First-principles data

Compound & Symmetry & Case & Functional & Remark & Result \\
\hline
Mg$_4$CsP$_2$As & P4/mmm & - & r2SCAN & - & min. optical phonon freq. at Γ (imag. as negative) 37.48 cm^-1 \\
Cu$_3$ScY$_2$O$_6$ & C2/m & - & r2SCAN & - & min. optical phonon freq. at Γ (imag. as negative) 41.86 cm^-1; mean electronic dielectric constant ε$_∞$ 4.913; n$_∞$ (orientational average) 2.217 \\
In$_2$AgPSe$_2$ & I-4m2 & biaxially strained by +1% in the (001) plane, cell otherwise fixed & r2SCAN & - & min. optical phonon freq. at Γ (imag. as negative) 32.19 cm^-1 \\
bismuth tantalate (BiTaO$_4$) & Cm & - & PBEsol & - & min. optical phonon freq. at Γ (imag. as negative) 84.75 cm^-1; mean electronic dielectric constant ε$_∞$ 5.313; n$_∞$ (orientational average) 2.305 \\
TlNaCs$_2$F$_6$ & Fm-3m & - & B3LYP & - & min. optical phonon freq. at Γ (imag. as negative) 66.06 cm^-1 \\
Mg$_2$GeZnO$_4$ & Pmm2 & constrained to the Mg$_2$SnZnO$_4$ lattice & r2SCAN & - & min. optical phonon freq. at Γ (imag. as negative) -283.7 cm^-1; mean electronic dielectric constant ε$_∞$ 4.956; n$_∞$ (orientational average) 2.226 \\
oxygen (O) & Cmcm & under 1.5 GPa pressure & vdW-DF-cx & - & min. optical phonon freq. at Γ (imag. as negative) 116.2 cm^-1 \\
Sn$_2$Mg$_2$Se$_3$Te & Cm & - & PET-OMAD-S (machine-learned potential) & - & min. optical phonon freq. at Γ (imag. as negative) 59.89 cm^-1 \\
TlMgO$_6$Br & P312 & constrained to the MgTlO$_6$I lattice & MACE-MPA-0 (machine-learned potential) & - & min. optical phonon freq. at Γ (imag. as negative) 91.19 cm^-1 \\
TiBe$_5$ & P6/mmm & - & optPBE-vdW & - & min. optical phonon freq. at Γ (imag. as negative) 275.6 cm^-1 \\
Ga$_3$Rh$_2$Pd & P4/mmm & - & PBEsol & - & min. optical phonon freq. at Γ (imag. as negative) 65.90 cm^-1; basal-plane resistivity due to electron-phonon scattering at 300 K 30.95 μΩ cm; phonon-induced electrical resistivity in the c direction at 300 K 19.93 μΩ cm; λ$_e$-ph 0.576; mean free path of electrons at 300 K 6.499 nm \\
silicon carbide (SiC) & C2/m & -3.6% [100] uniaxial strain & PET-OMat-S (machine-learned potential) & - & min. optical phonon freq. at Γ (imag. as negative) 209.6 cm^-1 \\
AlGa$_4$As$_3$Sb$_2$ & R3m & biaxial ε$_∥$ = +2.4%, (10-10) plane & PET-OMAD-S+D3(BJ) (machine-learned potential) & - & min. optical phonon freq. at Γ (imag. as negative) 33.99 cm^-1 \\
CuLiAu$_6$Sc$_4$ & I4mm & - & PBEsol & - & min. optical phonon freq. at Γ (imag. as negative) 38.41 cm^-1 \\
C$_{32}$H$_{16}$O$_6$ & P2$_1$/c & under 3 GPa pressure & rVV10 & doubtful: the cell isn't fully relaxed & min. optical phonon freq. at Γ (imag. as negative) 25.25 cm^-1 \\
B2Al3P3Sb2 & R3m & - & r2SCAN & - & min. optical phonon freq. at Γ (imag. as negative) 46.99 cm^-1 \\
IrBaSiO$_6$ & P312 & - & MACE-MPA-0 (machine-learned potential) & - & min. optical phonon freq. at Γ (imag. as negative) 78.28 cm^-1 \\
InRb$_2$KF$_4$ & Pm & - & PET-MAD-S 1.6 (machine-learned potential) & - & min. optical phonon freq. at Γ (imag. as negative) -158.4 cm^-1 \\
In$_3$SbSe$_2$ & I4/mmm & +0.8% [110] uniaxial strain & PBEsol & - & min. optical phonon freq. at Γ (imag. as negative) 24.74 cm^-1 \\
BaMgTl2Cl6 & R-3 & - & MACE-MPA-0 (machine-learned potential) & - & min. optical phonon freq. at Γ (imag. as negative) 33.38 cm^-1 \\
Al$_3$CuNiPdY$_3$ & P-6 & - & PET-OMat-S (machine-learned potential) & - & min. optical phonon freq. at Γ (imag. as negative) 99.24 cm^-1 \\
GaW$_2$C & P6$_3$/mmc & - & PET-OMat-S (machine-learned potential) & - & min. optical phonon freq. at Γ (imag. as negative) 50.02 cm^-1 \\
arsenic selenide (As$_2$Se$_3$) & - & 2D sheet, ε$_{biax}$ = +1.2% in plane & MACE-MPA-0 (machine-learned potential) & - & min. optical phonon freq. at Γ (imag. as negative) 33.66 cm^-1 \\
CoFe$_2$ & P-3m1 & biaxial ε$_∥$ = +1.5%, (0001) plane & r2SCAN & - & min. optical phonon freq. at Γ (imag. as negative) 204.9 cm^-1 \\